Q: What does PBEsol+DMFT at 600 K with a fixed double counting give for NiRh2S4 in Fd-3m?
A: The magnetic ions' share of the states at the poorer edge of the gap by DMFT, taken as 0 if there is no gap or a wide band sets it is 0.0 % and the electronic heat capacity coefficient by DMFT is 11.2 mJ/(mol K²).

Task: estimate the PBEsol, quasi-harmonic to first order, at constant pressure result for AgZn2 in Fd-3m.
Answer: heat capacity at constant pressure at 300 K by PBEsol 77.1 J/(mol K)

Task: estimate the PET-OMAD-S (machine-learned potential) result for Li2PdGa in F-43m.
Answer: lowest optical phonon at the zone centre (negative if imaginary) 158.1 cm⁻¹, mean linear thermal expansion coefficient at 300 K 19.17 10⁻⁶/K, mean Grüneisen parameter at 300 K 1.560, heat capacity at constant pressure at 300 K 90.16 J/(mol K) and entropy at 298.15 K 112.64 J/(mol K)

Task: estimate the PET-OMAD-S (machine-learned potential) result for L21 Au2HfIn.
Answer: lowest optical phonon at the zone centre (negative if imaginary) 85.52 cm⁻¹, mean linear thermal expansion coefficient at 300 K 13.65 10⁻⁶/K, mean Grüneisen parameter at 300 K 2.590, heat capacity at constant pressure at 300 K 101.12 J/(mol K) and entropy at 298.15 K 196.00 J/(mol K)

Q: What does DFT-PBEsol give for Ga3P2As in P3m1?
A: The lowest optical phonon at the zone centre (negative if imaginary) is 60.90 cm⁻¹, the mean linear thermal expansion coefficient at 300 K is 5.162 10⁻⁶/K, the thermal expansion coefficient across the c axis at 300 K is 5.051 10⁻⁶/K, the thermal expansion coefficient along the c axis at 300 K is 5.382 10⁻⁶/K, the mean Grüneisen parameter at 300 K is 0.694 and the heat capacity at constant pressure at 300 K is 134.40 J/(mol K).

Q: What does PET-OMAD-S (machine-learned potential) give for RhAl in P63/mmc?
A: The lowest optical phonon at the zone centre (negative if imaginary) is 98.14 cm⁻¹, the mean linear thermal expansion coefficient at 300 K is 9.686 10⁻⁶/K, the thermal expansion coefficient across the c axis at 300 K is 11.81 10⁻⁶/K, the thermal expansion coefficient along the c axis at 300 K is 5.434 10⁻⁶/K, the mean Grüneisen parameter at 300 K is 1.766 and the heat capacity at constant pressure at 300 K is 45.86 J/(mol K).

Q: What does self-consistent phonons (a learned potential corrected by r²SCAN, on DFT's structure as the potential relaxed it when warm) give for Cs2F6Si in Fm-3m (temperature: 300)?
A: The lowest static frequency in the superlattice at 300 K by SCPH in a potential corrected to r2SCAN is 24 cm⁻¹, the static frequency of the softest mode that doubles the cell at 300 K by SCPH in a potential corrected to r2SCAN is 32 cm⁻¹, the static frequency of the lowest optical mode at Γ at 300 K by SCPH in a potential corrected to r2SCAN is 62 cm⁻¹, the anharmonicity σ at 300 K by SCPH in a potential corrected to r2SCAN is 0.25, the vibrational free energy at 300 K by SCPH in a potential corrected to r2SCAN is 6.2 meV per atom and the vibrational entropy at 300 K by SCPH in a potential corrected to r2SCAN is 260.1 J/(mol K).

Task: estimate the PET-OMAD-S (machine-learned potential) result for B3InP4 in P-43m.
Answer: mean linear thermal expansion coefficient at 300 K 3.005 10⁻⁶/K, mean Grüneisen parameter at 300 K 0.548, heat capacity at constant pressure at 300 K 145.68 J/(mol K) and entropy at 298.15 K 133.60 J/(mol K)

Task: estimate the a learned potential, quasi-harmonic to first order, at constant pressure, on a structure that the potential relaxed and DFT didn't result for Ga3LiNi2 in Immm.
Answer: heat capacity at constant pressure at 300 K by a learned potential 142.8 J/(mol K)

Q: What does PBEsol, harmonic, at constant volume give for F3LiRa in Pm-3m?
A: The harmonic heat capacity at 298 K by PBEsol is 111.5 J/(mol K).

Task: estimate the a learned potential, harmonic, at constant volume, on a structure that the potential relaxed and DFT didn't result for GeIr2Se3 in R-3 (element: Ge).
Answer: harmonic heat capacity at 298 K by a learned potential 139.8 J/(mol K)

Q: What does a learned potential, harmonic, at constant volume, on a structure that the potential relaxed and DFT didn't give for Ni3O6Sr in Cmcm (element: Ni)?
A: The harmonic heat capacity at 298 K by a learned potential is 180 J/(mol K).

Task: estimate the PET-OMAD-S (machine-learned potential) result for AlCuIrTi in F-43m.
Answer: lowest optical phonon at the zone centre (negative if imaginary) 107.1 cm⁻¹, mean linear thermal expansion coefficient at 300 K 11.79 10⁻⁶/K, mean Grüneisen parameter at 300 K 2.274, heat capacity at constant pressure at 300 K 94.20 J/(mol K) and entropy at 298.15 K 130.00 J/(mol K)

Task: estimate the PBEsol, harmonic, at constant volume result for H2SnTa3 in P42/mmc (element: H).
Answer: harmonic heat capacity at 298 K by PBEsol 100.2 J/(mol K)

Task: estimate the PBEsol, quasi-harmonic to first order, at constant pressure result for CaMgU2O8 in C2/m.
Answer: heat capacity at constant pressure at 300 K by PBEsol 241 J/(mol K)

Task: estimate the r²SCAN, harmonic, at constant volume result for AlPt4SiZn in P4/mmm.
Answer: harmonic heat capacity at 298 K by r2SCAN 162.4 J/(mol K)